When K₂CoPdF₆ (space group R3̄, No. 148) is calculated with r2SCAN+U, the volume of the unit cell (hexagonal axes) is 431.1 Å³ and the number of atoms in the cell is 30. When Be₄MgSe₄Te (space group Imm2, No. 44) is calculated with r2SCAN, the volume of the unit cell (Z = 2) is 398.6 Å³. We ran r2SCAN+D3(BJ) on Hf₂Cl₄IBr₃ (space group P1, No. 1) and found that its volume of the unit cell is 317.2 Å³, its number of atoms in the cell is 10 and its volume per atom is 31.72 Å³. When KNaAl2Si2 (space group P4mm) is calculated with PET-OMat-S (machine-learned potential), the volume of the unit cell is 143.5 Å³ and the number of atoms in the cell is 6. When Na₂PdAs₂ (space group Cmcm, No. 63) is calculated with r2SCAN, the volume of the unit cell is 456.0 Å³ and the number of atoms in the cell is 20. When Be₂Cd₃STe₄ (space group Imm2, No. 44) is calculated with r2SCAN, the volume of the unit cell (Z = 2) is 549.7 Å³. We ran PET-MAD-S 1.6 (machine-learned potential) on ZnSiBi₂ (space group R3m, No. 160) and found that its volume of the unit cell (hexagonal axes, 12 atoms) is 371.9 Å³ and its volume per atom is 30.99 Å³. When Cd2Nb2S7 (space group C2/m) is calculated with PBEsol, the volume of the unit cell is 567.1 Å³, the number of atoms in the cell is 22 and the volume per atom is 25.78 Å³. We ran r2SCAN on Ni₂Rh₃ (space group C2/m, No. 12) and found that its volume of the unit cell (Z = 2) is 126.4 Å³. We ran r2SCAN on Pd₃Se₂ (space group R32, No. 155) and found that its volume of the unit cell (hexagonal axes) is 283.6 Å³, its number of formula units Z is 3 and its volume per atom is 18.90 Å³. When TiPdNiSn (space group F4̄3m, No. 216) is calculated with r2SCAN+rVV10, the volume of the unit cell (Z = 4) is 242.9 Å³ and the volume per atom is 15.18 Å³. We ran PBEsol on TaMoNiAl (space group F4̄3m, No. 216) and found that its volume of the unit cell (16 atoms) is 231.3 Å³ and its volume per atom is 14.46 Å³. We ran r2SCAN+rVV10 on Cu₂BeSiS₄ (space group Pnma, No. 62) and found that its volume of the unit cell is 540.2 Å³ and its number of atoms in the cell is 32. When 1T-SiS₂ is calculated with r2SCAN, the volume of the unit cell is 58.14 Å³, the number of atoms in the cell is 3 and the volume per atom is 19.38 Å³. When NaNi₂Al₂SbSi₂O₁₂ (space group P1̄, No. 2) is calculated with r2SCAN+U, the volume of the unit cell (Z = 1) is 234.6 Å³. When Na₂GeO₃ (space group C2/m, No. 12) is calculated with r2SCAN, the volume of the unit cell (Z = 4) is 249.6 Å³. We ran CHGNet 0.3.0 (machine-learned potential) on ScNiP (space group F4̄3m, No. 216) and found that its volume of the unit cell (Z = 4) is 183.6 Å³ and its volume per atom is 15.30 Å³. We ran r2SCAN on In₂PAs (space group P3m1, No. 156) and found that its volume of the unit cell (12 atoms) is 325.1 Å³. We ran MACE-MPA-0 (machine-learned potential) on ScAl3O6 (space group R3) and found that its volume of the unit cell (hexagonal axes) is 283.4 Å³ and its number of formula units Z is 3. When KNaS (space group Pnma, No. 62) is calculated with r2SCAN, the volume of the unit cell is 299.4 Å³, the number of atoms in the cell is 12 and the volume per atom is 24.95 Å³. When ZrPt₂S₅Se (space group P3m1, No. 156) is calculated with vdW-DF3-opt2, the volume of the unit cell is 178.9 Å³ and the number of formula units Z is 1. We ran PBE on MoReCo₂P₂ (space group Pmn2₁, No. 31) and found that its volume of the unit cell is 144.4 Å³ and its number of formula units Z is 2. When Sc₂Te₂Se (space group Cc, No. 9) is calculated with MS1, the volume of the unit cell is 578.0 Å³, the number of formula units Z is 4 and the volume per atom is 28.90 Å³. When Rb₂HgI₂Cl₂ (space group P2₁/m, No. 11) is calculated with r2SCAN+rVV10, the volume of the unit cell is 506.7 Å³ and the number of atoms in the cell is 14.